Simulation summary

Y2PtGa (space group P4/mmm); DFT (r2SCAN); L* (CIELAB colour) 75; a* 2; CIELAB b* 3; metric chroma C*ab 4
NaSrPt6B2 (space group P6/mmm); DFT (r2SCAN); L* (CIELAB colour) 82; a* 2; CIELAB b* 2; metric chroma C*ab 3
Ti4GaGeN2 (space group P-6m2); DFT (r2SCAN); L* (CIELAB colour) 79; a* -4; CIELAB b* 4; metric chroma C*ab 5
Ba3Pd4In2 (space group C2/m); DFT (r2SCAN); L* (CIELAB colour) 74; a* 2; CIELAB b* 1; metric chroma C*ab 2
TiPdZn (space group P63/mmc); DFT (r2SCAN); L* (CIELAB colour) 84; a* -4; CIELAB b* 9; metric chroma C*ab 10
Ca5Rh3 (space group P63/mcm); DFT (r2SCAN); L* (CIELAB colour) 74; a* 4; CIELAB b* 2; metric chroma C*ab 4
TiTa3V8 (space group P3m1); DFT (r2SCAN); L* (CIELAB colour) 84; a* -2; CIELAB b* 1; metric chroma C*ab 2
MgAg6Sb (space group P4/mmm); DFT (r2SCAN); L* (CIELAB colour) 85; a* 2; CIELAB b* 3; metric chroma C*ab 4
RhPt3 (space group I4/mmm); DFT (r2SCAN); L* (CIELAB colour) 90; a* 0.00; CIELAB b* 2; metric chroma C*ab 2
La2Cu5Al12 (space group R-3m); DFT (r2SCAN); L* (CIELAB colour) 87; a* 0.00; CIELAB b* 3; metric chroma C*ab 3
Y2MgCu9 (space group R-3m); DFT (r2SCAN); L* (CIELAB colour) 83; a* 2; CIELAB b* 6; metric chroma C*ab 7
Hf6RhIr5 (space group C2/m); DFT (r2SCAN); L* (CIELAB colour) 76; a* -1; CIELAB b* 7; metric chroma C*ab 7
Sr3Pt7B2 (space group R-3m); DFT (r2SCAN); L* (CIELAB colour) 79; a* 2; CIELAB b* 7; metric chroma C*ab 7
Sr2Ag2In3 (space group C2/m); DFT (r2SCAN); L* (CIELAB colour) 84; a* 1; CIELAB b* 5; metric chroma C*ab 5
Ta2C (space group P-31m); DFT (r2SCAN); L* (CIELAB colour) 76; a* -2; CIELAB b* 0.00; metric chroma C*ab 2
LaYAs2 (space group P4/mmm); r²SCAN+rVV10; L* (CIELAB colour) 65; a* 2; CIELAB b* -2; metric chroma C*ab 2
Sr2MgFeO6 (space group Fm-3m); r²SCAN+U; L* (CIELAB colour) 63; a* -4; CIELAB b* -11; metric chroma C*ab 12
HfNi4P2 (space group P42/mnm); DFT (r2SCAN); L* (CIELAB colour) 71; a* 3; CIELAB b* 1
MoIrZn (space group P4mm); DFT (r2SCAN); L* (CIELAB colour) 82; a* -2; CIELAB b* -1; metric chroma C*ab 2
Mg3TiPt12 (space group P4/mmm); DFT (r2SCAN); L* (CIELAB colour) 85; a* 0.00; CIELAB b* 2; metric chroma C*ab 2
Mg4Au5Bi (space group P4/mmm); DFT (r2SCAN); L* (CIELAB colour) 91; a* 0.00; CIELAB b* 1; metric chroma C*ab 1
La6Al2CO (space group Fm-3m); DFT (r2SCAN); L* (CIELAB colour) 78; a* 5; CIELAB b* 3; metric chroma C*ab 6
SrCu5P2 (space group Immm); DFT (r2SCAN); L* (CIELAB colour) 63; a* -5; CIELAB b* -10; metric chroma C*ab 11
Au4InSb (space group P2/c); DFT (r2SCAN); L* (CIELAB colour) 88; a* -1; CIELAB b* 7; metric chroma C*ab 7